DFT results

[HSE06 hybrid DFT] Zn5NiO6 (C2/m, monoclinic): total magnetic moment per atom = 0.17 μB/atom
[r2SCAN meta-GGA] Tc8RhGe (Amm2, orthorhombic): total magnetic moment per atom = 0.00 μB/atom
[r2SCAN meta-GGA] BiInSeS2 (Pnma, orthorhombic): total magnetic moment per atom = 0.00 μB/atom
[DFT-LDA] VSe (P63/mmc, hexagonal), +1.6% uniaxial strain parallel to [1-100] (remark: not the ground state): total magnetic moment per atom = 1.30 μB/atom
[r2SCAN+rVV10] C32H30Mn2N2O10 (P-1, triclinic): total magnetic moment per atom = 0.00 μB/atom
[r2SCAN meta-GGA] Sr2O(CN2) (Pnma, orthorhombic): total magnetic moment per atom = 0.00 μB/atom
[r2SCAN meta-GGA] ScI3 (R-3c, rhombohedral): total magnetic moment per atom = 0.00 μB/atom
[r2SCAN meta-GGA] Sc4ZrCu5 (P4/mmm, tetragonal): total magnetic moment per atom = 0.00 μB/atom
[r2SCAN+rVV10] Ba2CeMg2Bi4 (C2/m, monoclinic): total magnetic moment per atom = 0.00 μB/atom
[r2SCAN+U] YFeTeO6 (P-31c, trigonal): total magnetic moment per atom = 0.00 μB/atom
[optB86b-vdW] RbLiO (P4/nmm, tetragonal): total magnetic moment per atom = 0.00 μB/atom
[GGA-PBEsol] Pd2CuCd (P4/mmm): total magnetic moment per atom = 0.00 μB/atom
[r2SCAN meta-GGA] PbTi2GeW2O12 (Pc, monoclinic): total magnetic moment per atom = 0.00 μB/atom
[r2SCAN meta-GGA] V6CuAl5 (Immm, orthorhombic): total magnetic moment per atom = 0.00 μB/atom
[r2SCAN meta-GGA] Co2RhSi (Cmcm): total magnetic moment per atom = 0.00 μB/atom
[DFT-LDA] Fe2MnGa (Fm-3m) (remark: in its own antiferromagnetic order): total magnetic moment per atom = 0.00 μB/atom
[r2SCAN meta-GGA] Ba4Ca2NdAgHf8O24 (Pmm2, orthorhombic) (remark: 4f moments left out): total magnetic moment per atom = 0.00 μB/atom
[r2SCAN+U+rVV10] Ti2VO6 (P42/mnm, tetragonal): total magnetic moment per atom = 0.00 μB/atom
[HSE06 hybrid DFT] Mn2Ti2CSi2 (I4/mmm, tetragonal), constrained to the Mn2Zr2CSi2 lattice: total magnetic moment per atom = 1.13 μB/atom
[r2SCAN meta-GGA] WRe8C (P3m1): total magnetic moment per atom = 0.00 μB/atom
[r2SCAN meta-GGA] VRuP (P-62m, hexagonal): total magnetic moment per atom = 0.00 μB/atom
[r2SCAN meta-GGA] Fe2Co (P-3m1): total magnetic moment per atom = 2.40 μB/atom
[r2SCAN+U] FeRh2O4 (I41/amd, tetragonal): total magnetic moment per atom = 0.00 μB/atom
[HISS] Cu7Co (Fm-3m, cubic), constrained to the Rh7Co lattice: total magnetic moment per atom = 0.26 μB/atom